Calculated properties

compound & space group & system & method & orientation-averaged electron mobility at room temperature [cm²/Vs] & electron mobility (strain-plane average, 300 K) [cm²/Vs] & μe at room temperature (⊥ strained plane) [cm²/Vs] & μp at room temperature (isotropic average) [cm²/Vs] & μh (strain-plane average, 300 K) [cm²/Vs] & out-of-plane hole mobility at room temperature (normal to the strain plane) [cm²/Vs] & expt. \\
\hline
zinc-blende AlAs & F-43m, #216 & -0.75% biaxial strain in the (001) plane & PBEsol on HSE06 bands + spin-orbit coupling & 509.2 & 439.7 & 648.4 & 224.2 & 241.4 & 189.7 & unstrained AlAs (zincblende, F-43m): electron mobility 294 cm²/(V s), hole mobility 200 cm²/(V s) (300 K, intrinsic) \\